Calculated properties

With DFT (r2SCAN), we obtain for K₂CeCuF₈ [P1̄] an average volume per atom of 15.9 Å3/atom.

Calculations on BaLa₂O₂ [I4/mmm] with r²SCAN+rVV10 yield a first-neighbor distance r(La–O) of 2.39 Å and a NN Ba–Ba separation of 4.20 Å.

Calculations on Y₂RhIrSi₂ [Pmc2₁] with DFT (r2SCAN) yield a B_0 of 141 GPa.

Calculations on Fr₂NaAmCl₆ [Fm3̄m] with r²SCAN+rVV10 yield a magnetization M of 0.60 μ_B/atom.

Calculations on Fe3Al [I4/mmm] with DFT (r2SCAN) yield a bare intraband plasma frequency ħω_p of 5.77 eV, a ħω of the lowest plasmon of 18.57 eV, a negative of the ratio of the real to the imaginary part of the permittivity at 633 nm of 0.22, a solar absorptance α_s (opaque) of 38 %, a visible transmittance T_vis at a film thickness of 10 nm of 26 % and a spectral width of the hyperbolic regime of 0.00 eV.

With DFT (r2SCAN), we obtain for Zr2CSb [P63/mmc] a maximum phonon energy of 65 meV.

Calculations on C₁₂H₁₃CuN₃O₆ [P1̄] with r²SCAN+rVV10 yield a m_e* (DOS) of 21 m₀, a 300 K effective density of conduction-band states N_C of 2.5e+21 per cm³, an energy separation to the next conduction band of the same spin of 0.11 eV, a hole effective mass m_p* of 12 m₀, a hole DOS mass m_dh of 7.1 m₀ and a N_v at room temperature of 4.8e+20 per cm³.

Calculations on Cs₃Ta(O₂)₄ [I4̄2m] with DFT (r2SCAN) yield a stiffness coefficient c11 of 65.3 GPa, a stiffness coefficient c12 of 22.8 GPa, a stiffness coefficient c13 of 15.9 GPa, a stiffness coefficient c33 of 43.7 GPa, a stiffness coefficient c44 of 8.7 GPa and a stiffness coefficient c66 of 8.8 GPa.

With hybrid DFT (HSE06), we obtain for Zn₂Si₂As₃P(111̄) [C2] (ZnAs-terminated, with SiAs beneath, from the bulk band edges) a surface electron affinity χ of 3.68 eV.

Calculations on CaMnOSe [Pca2₁] with hybrid DFT (HSE06) yield a calculated E_g^dir of 3.22 eV.

Calculations on La2Ni9Ga [Cmmm] with DFT (r2SCAN) yield a lanthanum 5d density of states at the Fermi energy per eV per lanthanum atom of 0.34, a lanthanum 4f density of states at the Fermi energy per eV per lanthanum atom of 0.047, a nickel 3d density of states at the Fermi energy per eV per nickel atom of 0.71, a gallium 4s density of states at the Fermi energy per eV per gallium atom of 0.034 and a gallium 4p density of states at the Fermi energy per eV per gallium atom of 0.36.

With r²SCAN shifted to the HSE06 gap, we obtain for NdPmAl2O6 [Imm2] (remark: 4f levels left out) a direct absorption edge (α = 1 μm⁻¹) of 5.94 eV, a calculated onset–gap separation (E_onset − E_gap) of 0.65 eV, a direct absorption edge (α = 10 μm⁻¹) of 6.82 eV, an α_dir(589 nm) of 0.00 per μm and a limiting efficiency of a 0.5-micrometre-thick solar cell based on the direct absorption spectrum of 0.0 %.

Calculations on BaMn₆O₁₂ [C2/m] with an independent-particle absorption spectrum (r²SCAN, shifted to HSE06's gap) yield a photon energy at α = 1 × 10⁴ cm⁻¹ of 1.86 eV, an independent-particle birefringence Δn in the long-wavelength limit of 0.287, a spread of the absorption onset energy E_onset between polarisations of 0.10 eV, a long-wavelength refractive index (IPA) of 2.64, an ion-clamped dielectric constant within the independent-particle approximation (IPA) of 6.98 and a photovoltaic efficiency limit for an absorber thickness of 100 nm of 23.3 %.

With DFT (r2SCAN), we obtain for Sr₂Au₃Ga₄Si₂ [Cmmm] a principal EFG component V_zz at the Sr site of 2.69 ×10²¹ V/m², a η of the EFG at Sr of 0.26, a Sr NQCC (absolute value) of 19.8 MHz, a Sr NQR frequency ν_NQR (highest line) of 3.28 MHz and a principal EFG component V_zz at the Si site of 2.57 ×10²¹ V/m².

With r²SCAN+rVV10, we obtain for C14H12N2O2 [Pc] a stiffness coefficient c46 of 1.5 GPa.

Calculations on Ti3Ta [Pmm2] with DFT (r2SCAN) yield a Fermi-level density of states of 1.15 per eV per atom.

Calculations on Ni₄Rh₃ [C2/m] with DFT (r2SCAN) yield a magnetization M of 0.88 μ_B/atom.

Calculations on NiB(110) [I4₁/amd] (NiB-terminated, with NiB beneath) with DFT (r2SCAN) yield an isotropic part of the surface stress tensor (positive for tension) of 5.6 N/m.

Calculations on electrons in BaCuGaF6 [C2] with HSE06 + spin-orbit coupling yield a thermopower S with 1e+18 carriers/cm³ at 600 K of -517 uV/K, a thermopower S with 1e+19 carriers/cm³ at 600 K of -321 uV/K and a thermopower S with 1e+20 carriers/cm³ at 600 K of -142 uV/K.

Calculations on interstitial H in MgCd3Te4 [Amm2] (in the growth that favours it most) with r²SCAN+rVV10 with HSE06 band edges yield a charge-state +1 formation energy (E_F at the VB maximum) of 1.09 eV, a charge-state 0 formation energy (E_F at the VB maximum) of 2.76 eV and a charge-state -1 formation energy (E_F at the VB maximum) of 3.09 eV.

Calculations on W2MoSe4S2 [P3m1] with DFT (r2SCAN) yield an ordinary index of refraction n_o (E ⊥ c) of 3.767 and a n (E ∥ c) of 2.316.

Calculations on RuSF₂ [P2₁] with r²SCAN+rVV10 yield a ρ of 5.11 g/cc, a decomposition energy (negative if stable) of 32 meV/atom and a cohesive energy (E_coh) of 4.35 eV atom⁻¹.

With HSE06 + spin-orbit coupling, we obtain for electrons in YInO3 [P63cm] a peak relaxation-time-normalized power factor at room temperature of 2.5 ×10¹⁰ W/(m K² s), a peak relaxation-time-normalized power factor at 600 K of 7.4 ×10¹⁰ W/(m K² s) and a peak relaxation-time-normalized power factor at 900 K of 13 ×10¹⁰ W/(m K² s).

With DFT (r2SCAN), we obtain for CrNi9Cu2 [P4/mmm] a mean Bader charge on chromium atoms of 0.87 e, a mean Bader charge on nickel atoms of -0.10 e and a mean Bader charge on copper atoms of 0.04 e.